Calculated properties

r²SCAN predicts that orthorhombic Zr3PtN (space group Cmcm) has a states at Fermi level with spin-orbit coupling of 0.48 per eV per atom and a cohesive energy with spin-orbit coupling of 6.70 eV/atom.
r²SCAN predicts that stannite CuZn2GaSe4 (temp. 300 K) has a median free path (heat carriers) of 140 nm, a median speed (heat carriers) of 2.3 km/s and a median lifetime (heat carriers) of 59 ps.
HSE06 predicts that orthorhombic Sr4FePtO8 (space group Cmmm) has a largest spin moment on one atom of 3.584 μB.
r2SCAN+D3(BJ) predicts that a two-dimensional structure of orthorhombic VSe2 (space group Cmce) (1L) has a magnetic moment of 0.3 μB per atom.
r2SCAN+rVV10 predicts that the AlSb(100)/AgBr(100) interface has a work of separation of 0.904 J/m², a shortest distance across of 2.34 Å and an interface dipole of -0.0165 eV.
r²SCAN gives trigonal KLiPdF6 (space group P312) a hole mass (in the ab plane) of 17 m_e and a hole mass (along c) of 30 m_e.
r2SCAN with spin–orbit coupling predicts that holes in the valence band of rhombohedral ordered LiTa0.125Nb0.875O3 (space group R3) has a Seebeck coefficient at 300 K (doping 1e+18 per cm³) of 736 μV/K, a Seebeck coefficient at 300 K (doping 1e+19 per cm³) of 538 μV/K, a Seebeck coefficient at 300 K (doping 1e+20 per cm³) of 344 μV/K and a Seebeck coefficient at 300 K (doping 1e+21 per cm³) of 172 μV/K.
HSE06 predicts that tetragonal CoB (space group I4_1/amd) has a density of states within about 0.2 eV of the Fermi level of 0.268 states/eV per atom.
r²SCAN gives monoclinic Y2TeO6 (space group P2_1/c) a vibrational free energy (50 K) of 68 meV/atom, a vibrational free energy (100 K) of 67 meV/atom, a vibrational free energy (200 K) of 58 meV/atom, a vibrational free energy (298 K) of 42 meV/atom, a vibrational free energy (600 K) of -43 meV/atom and a vibrational free energy (1000 K) of -210 meV/atom.
r2SCAN+U gives triclinic CuMn2(PO4)2 (space group P-1) a shear modulus of 35 GPa and a Young's modulus of 94 GPa.
r²SCAN predicts that K2PO4 (space group P21/c) has an energy above hull of 36 meV/atom, a cohesive energy of 4.59 eV/atom and a density of 2.64 g/cm³.
r²SCAN predicts that trigonal SrB2O3F2 (space group P31m) has a density of 4.12 g/cm³, an energy above competing phases of 16 meV/atom and a cohesive energy of 6.24 eV/atom.
r2SCAN+SOC gives InGa3P3Sb (space group R3m) (remark: doubtful: it includes the strain energy of another functional's geometry) a formation energy of -0.3 eV per atom.
PBEsol gives monoclinic ordered In0.75Ga0.25As0.25P0.25Sb0.5 (space group Cm) ((001) biaxial strain, ε = -1.5%) a theoretical band gap of 0.0 eV.
DD-RSH-CAM predicts that O vacancy in LaV2O6(IO3) (space group Pbcm) (site 4d at 0.48 1.0 0.25) (remark: further charges may be stable) has a transition level above valence band (0/-1) of 3.24 eV.
r2SCAN shifted to the HSE06 gap gives monoclinic Li2NdPmSe4 (space group P2/m) a refractive index at long wavelengths of 2.51, an electronic permittivity of 6.28, a refractive index at 589 nm of 2.72, a birefringence at long wavelengths of 0.109, a birefringence at 589 nm of 0.144 and an onset of direct absorption at 1 per μm of 3.08 eV.
HSE06 gives the Ti–Zn complex (Ti_In–Zn_In) in bixbyite In2O3 (space group Ia-3) (remark: the host may rearrange around Ti_In–Zn_In(+2)) a net spin moment (charge +2) of 2 μB.
r2SCAN+rVV10 gives rhombohedral TlBr3 (space group R-3) a distance to the next valence band of 0.00 eV.
PBEsol+DMFT at 600 K with a fixed double counting gives trigonal Ca2Mg7Tc(CN2)10 (space group P-3m1) (double counting: fixed, bands: pbesol, kelvin: 600) a magnetic ions' share of the states at the poorer edge of the gap by DMFT, taken as 0 if there is no gap or a wide band sets it of 0.00 %.
r2SCAN with HSE06 band edges gives ScPd on Si(001) (remark: this method failed its lab check) an electron barrier of 0.19 eV and a hole barrier of 0.93 eV.
r2SCAN with spin–orbit coupling gives holes in the valence band of trigonal ZnTiTeO6 (space group P-31c) (remark: The holes are so heavy that they may hop rather than move in bands, which the calculation assumes) a highest power factor over relaxation time (300 K) of 25 ×10¹⁰ W/(m K² s), a highest power factor over relaxation time (600 K) of 30 ×10¹⁰ W/(m K² s) and a highest power factor over relaxation time (900 K) of 32 ×10¹⁰ W/(m K² s).
r2SCAN+U predicts that trigonal TlNiMo2O8 (space group P-3m1) has a sizes of spin moments (with spin-orbit coupling, Tl) of 0.20 μB and a sizes of spin moments (with spin-orbit coupling, Ni) of 1.73 μB.
r²SCAN gives monoclinic Mo3Al2Ge4 (space group C2) a plasma frequency of 2.41 eV, a rms Fermi velocity of 2.51 ×10⁵ m/s, a resistivity times mean free path of 24.3 ×10⁻¹⁶ Ω m², a lowest plasma frequency of 2.04 eV, a highest plasma frequency of 3.01 eV and a resistivity times mean free path along best axis of 16.7 ×10⁻¹⁶ Ω m².
PET-OMAD-S+D3(BJ) (machine-learned potential) gives Na5AuCl4 (space group C2/m) a volume of 22 Å³ per atom.
r²SCAN predicts that monoclinic Ca5Pt2 (space group C2/c) has an elastic constant (C11) of 55.3 GPa, an elastic constant (C12) of 24.1 GPa, an elastic constant (C13) of 29.3 GPa, an elastic constant (C22) of 54.6 GPa, an elastic constant (C23) of 33.2 GPa and an elastic constant (C33) of 68.3 GPa.
HSE06 predicts that Ag at the Rh position in tetragonal BaRhIrSn2 (space group P4/nmm) (Ag doping level: 10%) has a density of states within about 0.4 eV of the Fermi level of 0.526 states/eV per atom.
r2SCAN+rVV10 with HSE06 band edges gives interstitial K in orthorhombic K2GeAs2 (space group Ibam) (in the growth limit that most favours this defect) a formation energy with Fermi level in mid gap of 1.04 eV.
r²SCAN gives cubic NbFe4Ga (space group F-43m) a mean Bader charge (Nb) of 0.98 e, a mean Bader charge (Fe) of -0.24 e and a mean Bader charge (Ga) of 0.00 e.
AMSET without the carriers' screening of phonons (r2SCAN's bands fitted to HSE06's, with spin-orbit coupling) predicts that cubic Cs4CdGa12Sb6P4 (space group I-43m) (temperature: 900, bands: hse06, carriers: electrons, doping: 19) has a mobility of electrons at 900 K by AMSET of 125 cm²/(V s), a mobility of electrons at 900 K by AMSET along the second-best axis of 125 cm²/(V s), a share of polar phonons in the pure crystal's scattering of electrons at 900 K of 91 %, a rate at which polar phonons scatter electrons in the pure crystal at 900 K of 38.7 per ps, a mobility with 10¹⁹ electrons per cm³ at 900 K by AMSET of 95 cm²/(V s) and a conductivity with 10¹⁹ electrons per cm³ at 900 K by AMSET of 153 S/cm.
r2SCAN with spin–orbit coupling gives holes in the valence band of scheelite-type CaMoO4 (space group I4_1/a) a highest power factor over relaxation time (300 K) of 21 ×10¹⁰ W/(m K² s), a highest power factor over relaxation time (600 K) of 32 ×10¹⁰ W/(m K² s) and a highest power factor over relaxation time (900 K) of 34 ×10¹⁰ W/(m K² s).
HSE06 predicts that Pa3Pu2O9 (space group I-4m2) has a theoretical gap of one spin of 5.24 eV.
r²SCAN gives the (121) facet of orthorhombic Fe6SiB2 (space group Immm) a surface energy of 2.3 J/m².